DFT results

Within r²SCAN+rVV10, Fr2S3 (Cmc2_1) is found to have a theoretical minimum direct band gap of 1.66 eV, a theoretical E_g^SOC of 1.57 eV and a theoretical minimum direct band gap with spin-orbit coupling of 1.65 eV.
C6Ta3TiV2 (P3m1) was studied in GGA-PBEsol, where its lowest optical phonon frequency at Γ (imaginary shown as negative) equals 90.56 cm⁻¹.
Li2S6Sc2Zr (C2/m) was studied in r²SCAN, where its CBM effective mass equals 0.63 m0.
Within r²SCAN+rVV10 with HSE06 band edges, Pd(001) bonded to MgO(110) (rock salt structure) is found to have a φ_Bn of 3.62 eV.
The (111) surface of fluorite-type CoSi2 (Fm-3m) (Si termination above Co) was studied in r²SCAN, where its scalar surface stress ½ Tr f (positive if tensile) equals 0.7 N/m.
Ca2HgPb (Fm-3m) (with the lattice vectors of Ca2HgGe) was studied in r²SCAN, where its lowest optical phonon frequency at Γ (imaginary shown as negative) equals 65.82 cm⁻¹.
Within r²SCAN+rVV10 shifted to the HSE06 gap, Br4LiNaSn (Imma) is found to have a refractive index extrapolated to infinite wavelength of 2.00, an ion-clamped dielectric constant of 3.99, a refractive index at 589 nm of 2.09, an optical birefringence (λ → ∞) of 0.021, a Δn at 589 nm of 0.024 and an Abbe number of 14.
Cr5CsS8 (C2/m) was studied in r²SCAN, where its phonon free energy at 50 K equals 44 meV atom⁻¹, its phonon free energy at 100 K equals 42 meV atom⁻¹, its phonon free energy at 200 K equals 29 meV atom⁻¹, its phonon free energy at 298 K equals 7 meV atom⁻¹, its phonon free energy at 600 K equals -102 meV atom⁻¹ and its phonon free energy at 1000 K equals -305 meV atom⁻¹.
CaSnZn (P6_3mc) was studied in LDA, where its lowest optical phonon frequency at Γ (imaginary shown as negative) equals 92.27 cm⁻¹.
Within the RPA on the spins' coupling (on r²SCAN+U's orbitals), Ga2Mn3O8 (C2/m) is found to have a RPA ferromagnetic stabilization energy of -21 meV per magnetic atom.
Within HSE06 + spin-orbit coupling, the SiGe (59.375% Ge)/SiGe (93.75% Ge) heterojunction, strained to Ge (001) is found to have a conduction-band edge of Si0.0625Ge0.9375 above that of Si0.40625Ge0.59375 of 0.248 eV, a valence-band edge of Si0.40625Ge0.59375 above that of Si0.0625Ge0.9375 of -0.198 eV, a theoretical energy gap of Si0.40625Ge0.59375 of 0.710 eV and a theoretical energy gap of Si0.0625Ge0.9375 of 0.760 eV.
Zn4In2Ga5 (P-1) was studied in r²SCAN, where its avg. Bader vol. (Zn) equals 16.7 Å3, its avg. Bader vol. (In) equals 23.1 Å3 and its avg. Bader vol. (Ga) equals 18.8 Å3.
Cd2MgS2Se (I-4m2) ((001) plane strained biaxially by +2.4%) was studied in r²SCAN, where its lowest optical phonon frequency at Γ (imaginary shown as negative) equals 48.09 cm⁻¹, its direction-averaged lattice contribution to the thermal conductivity at 300 K equals 7.319 W m⁻¹ K⁻¹, its 300 K lattice thermal conductivity (LTC) transverse to the c axis equals 8.194 W m⁻¹ K⁻¹ and its average κ_L at 300 K (isotopically pure) equals 7.492 W m⁻¹ K⁻¹.
Ni2PtPd (P4/mmm) was studied in optB88-vdW, where its density of states within about 0.2 eV of the Fermi energy equals 1.619 states/eV per atom, its mean carrier speed at the Fermi energy equals 2.562 10⁵ m/s, its DOS spin polarization near E_F equals -59.97 % and its highest spin magnetic moment among all atomic sites equals 0.729 Bohr magnetons.
Within r²SCAN+rVV10, C8H8Cu2N8 (P2_1/c) is found to have a per-atom electron population of the occupied Cu(3d) states of 9.6, a band center ε_3d − E_VBM of occupied Cu states of -1.03 eV, a per-atom electron population of the occupied C(2p) states of 2.5, a band center ε_2p − E_VBM of occupied C states of -6.10 eV, a per-atom electron population of the occupied N(2p) states of 3.2 and a band center ε_2p − E_VBM of occupied N states of -5.49 eV.
Within r²SCAN+rVV10, 2H-TaSe2 (P63/mmc) is found to have an avg. Bader vol. (Ta) of 13.9 Å3 and an avg. Bader vol. (Se) of 26.4 Å3.